Mg2HfIn3 (Cmmm, No. 65) by r2SCAN => electric field gradient Vzz at Mg -0.63 ×10²¹ V/m², (Vxx − Vyy)/Vzz at the Mg site 0.72, Mg quadrupolar coupling magnitude 3.04 MHz, highest Mg NQR frequency 0.842 MHz, electric field gradient Vzz at Hf -6.26 ×10²¹ V/m², (Vxx − Vyy)/Vzz at the Hf site 0.18
La3CuSiS7 (P63, No. 173), Cu on the La site (Cu_La) by r2SCAN with HSE06 band edges => E_ZPL (electron capture, initial charge -1) 1.64 eV, relaxation energy for electron capture in charge state -1 0.30 eV, mean phonon energy ħω for electron capture at q = -1 26 meV, lower bound to the Huang-Rhys S factor for electron capture at a centre in charge state -1 11.6, classical barrier for nonradiative electron capture in the -1 charge state 1.51 eV, peak photon energy emitted if electron capture by the -1 charge state is radiative 1.34 eV
TiV6Fe2 (C2/m, No. 12) by r2SCAN => magnetization M 0.00 μB/atom
amorphous GeSe by r2SCAN with HSE06's shift (remark: a learned potential made the glass) => RI at 1550 nm 3.553
Zr2TaC2 (C2/c), on the lattice of Ti2TaC2 by OFR2 => theoretical Eg 0.00 eV
Ca2ScGaTe5 (Cmc21) by r2SCAN+rVV10 => VB1–VB2 splitting 0.00 eV
IrSe2F (P3m1, No. 156) by r2SCAN+rVV10 => mean net atomic charge of Ir from Bader analysis 0.22 e, mean net atomic charge of Se from Bader analysis 0.20 e, mean net atomic charge of F from Bader analysis -0.62 e
NaGaPo2 (I4/mcm, No. 140) by r2SCAN+rVV10 => shortest Ga–Po bond length 2.75 angstrom, distance between nearest sodium atoms 3.49 angstrom
Sr4GaSn3 (Pmm2, No. 25) by r2SCAN => atomic volume 34.0 Å^3/atom
C4H6O4 (P21/c) by r2SCAN+rVV10 => pressure derivative of the band gap -6.6 meV/GPa, theoretical band gap volume deformation potential 0.12 eV, theoretical dE_g^dir/d ln V 0.10 eV, incompressibility K 17.7 GPa
LaCoIr (C2/m, No. 12) by r2SCAN => electric field gradient Vzz at La -3.28 ×10²¹ V/m², La quadrupolar coupling magnitude 16.4 MHz, highest La NQR frequency 3.48 MHz, electric field gradient Vzz at Co -3.29 ×10²¹ V/m², (Vxx − Vyy)/Vzz at the Co site 0.60
calcium bismuth tantalate (CaBi2Ta2O9) (Cmc21, No. 36), hole transport by HSE06+SOC => maximum PF/τ at 300 K 12 ×10¹⁰ W/(m K² s), maximum PF/τ at 600 K 21 ×10¹⁰ W/(m K² s), maximum PF/τ at 900 K 25 ×10¹⁰ W/(m K² s)
ordered ScP0.5As0.5 (P63/mmc, No. 194) by LDA => N(E) within ~0.4 eV of EF 0.197 states/eV per atom
La5InAl5 (P-6m2, No. 187) by r2SCAN => shear modulus 31.4 GPa, elastic modulus (E) 79.4 GPa, Poisson ratio 0.26, density ρ 5.36 g/cm³, incompressibility K 55.7 GPa, universal elastic anisotropy (AU) 0.33
PdSnSe3 (C2/m, No. 12), hole transport by r2SCAN+SOC (remark: The undoped crystal's own electrons and holes change the coefficient by 10 μV/K or more up to 10¹⁹ per cm³ at 900 K, and the second set's often at heavier doping and lower temperature too. Those values hang on the gap, and on giving electrons and holes the same relaxation time. r2SCAN usually makes a gap too narrow) => S (900 K, doping 1e+18 cm⁻³) 123 μV/K, S (900 K, doping 1e+19 cm⁻³) 430 μV/K, S (900 K, doping 1e+20 cm⁻³) 251 μV/K, S (900 K, doping 1e+21 cm⁻³) 105 μV/K
KSnBr2F (P21/m, No. 11) by r2SCAN+rVV10 => shortest Sn–F bond length 2.06 angstrom, shortest K–F bond length 2.69 angstrom, shortest Sn–Br bond length 2.93 angstrom